| crystal | symmetry | method | result |
|---|---|---|---|
| scandium indium nitride Sc2InN3 | Immm | PET-OMat-S+D3(BJ) (machine-learned potential) | volume of the unit cell (Z = 2) 140.6 Å³; volume per atom 11.71 Å³ |
| Co2RhSe6 | C2/m | r2SCAN meta-GGA | volume of the unit cell 323.5 Å³; number of formula units Z 2 |